Calculated properties

r2SCAN+rVV10 predicts that a-Si:H (88 at.% Si and 12 at.% H, density 2.372 g/cm³) (remark: a learned potential made the glass) has a Young's modulus of 115.244 GPa, a mean bond length of 2.331 Å, a formation energy of 0.250 eV/atom and a pressure of 3.973 GPa. r2SCAN+rVV10 predicts that a-SiN:H (43 at.% Si, 29 at.% N and 28 at.% H, density 2.331 g/cm³) (remark: a learned potential made the glass) has a Young's modulus of 117.324 GPa, a mean coordination of 3.590, a mean bond length of 1.904 Å, a formation energy of -0.476 eV/atom and a pressure of 1.921 GPa.